Computed values

r²SCAN run on La2WO6 (Pmn21), (100) surface, ending in 2 O over La2WO2, from the bulk band edges finished: surface electron affinity χ = 4.19 eV
HSE run on tetragonal ordered Ba0.5Sr0.5TiO3(101) (P4/mmm), half a layer of BaO termination above TiO2, from the bulk band edges finished: surface electron affinity χ = 3.10 eV
HISS run on monoclinic Ga4SiO8(001) (C2/m), d_slab = 7.5 Å finished: surface electron affinity χ = 4.74 eV
r2SCAN+U run on Ni3V2O8 (Cmce), (010) surface, ending in half a plane of O over NiVO2, from the bulk band edges finished: surface electron affinity χ = 5.20 eV